| Formula | Symmetry | Theory | Result |
|---|---|---|---|
| tetragonal V$_8$W | I4/mmm, tetragonal | MACE-MPA-0 (machine-learned potential) | volume of the unit cell 246.0 Å³; number of atoms in the cell 18 |
| hexagonal TiPtAl | P6$_3$/mmc, hexagonal | EAM (force field) | volume of the unit cell (6 atoms) 99.11 Å³ |
| hexagonal Te$_2$Se | P6$_3$mc, hexagonal | r2SCAN+rVV10 | volume of the unit cell 183.2 Å³; number of atoms in the cell 6; volume per atom 30.53 Å³ |
| trigonal MoHfC$_2$ | P$\bar{3}$m1, trigonal | PBEsol | volume of the unit cell (Z = 1) 46.50 Å³ |
| TlNi(SO4)2 | C2/m | r2SCAN+U | volume of the unit cell (Z = 2) 339.6 Å³; volume per atom 14.15 Å³ |
| monoclinic Zn$_3$Mn$_3$(AsO$_4$)$_4$ | P2$_1$/c, monoclinic | r2SCAN+U | volume of the unit cell (52 atoms) 667.2 Å³ |
| rhombohedral Y$_3$As$_2$ | R$\bar{3}$m, rhombohedral | vdW-DF3-opt1 | volume of the unit cell (hexagonal axes) 403.8 Å³; number of formula units Z 3 |
| rock-salt ScSb | - | r2SCAN | volume of the unit cell (Z = 4) 203.7 Å³; volume per atom 25.46 Å³ |
| trigonal Nb$_2$Ti$_4$Ta$_3$ | P$\bar{3}$m1, trigonal | SevenNet-l3i5 (machine-learned potential) | volume of the unit cell (Z = 1) 159.2 Å³ |
| triclinic Mg$_3$ZnGe$_4$As$_8$ | P1, triclinic | PBEsol | volume of the unit cell (16 atoms) 385.3 Å³; volume per atom 24.08 Å³ |
| Ra3PbO4 | C2/m | r2SCAN | volume of the unit cell 726.1 Å³; number of atoms in the cell 32 |
| AgInSeTe | I212121 | r2SCAN | volume of the unit cell 495.8 Å³; number of atoms in the cell 16; volume per atom 30.99 Å³ |